## Sr2CoScAsO3 in P4/nmm
r2SCAN meta-GGA results
energy span of the magnon dispersion: 87 meV

## Tl2AgMnBr5 in Cmc21, #36
r2SCAN+U+rVV10 results
energy span of the magnon dispersion: 1.3 meV

## Rh4Cu3Ge in I4/mmm
r2SCAN meta-GGA results
energy span of the magnon dispersion: 331 meV